First-principles data

melt-quenched amorphous La2Hf2O7, Ge at the Hf position, averaged over sites, EF = E_VBM, μ_Ge from elemental Ge and μ_Hf from hcp Hf; DFT (r2SCAN) (remark: the same calculation in HSE06 failed its lab check; a learned potential made the glass); formation energy of the +1 charge state 5.61 eV; formation energy of the 0 charge state 5.75 eV; formation energy of the -1 charge state 9.20 eV; formation energy of the -2 charge state 11.22 eV
melt-quenched amorphous LaAlO3, C at the O position, site-averaged, EF at VBM, referenced to graphite and molecular O2; DFT (r2SCAN) (remark: the same calculation in HSE06 failed its lab check; a learned potential made the glass); formation energy of the +2 charge state 3.67 eV; formation energy of the +1 charge state 5.70 eV; formation energy of the 0 charge state 8.58 eV; formation energy of the -1 charge state 11.11 eV; formation energy of the -2 charge state 14.12 eV
melt-quenched amorphous SiN1.333, Eu at the Si position, mean over sites, Fermi level at the valence band's top, against distorted bcc Eu and Si; DFT (r2SCAN) (remark: the same calculation in HSE06 failed its lab check in oxides; a learned potential made the glass); formation energy of the 0 charge state 2.67 eV; formation energy of the -1 charge state 2.92 eV; formation energy of the -2 charge state 5.09 eV
amorphous AlN, O on N's site, mean over sites, Fermi level at the valence band's top, against O2 molecules and N2 molecules; hybrid DFT (HSE06) (remark: this method failed its lab check in oxides; a learned potential made the glass); formation energy of the +1 charge state -4.61 eV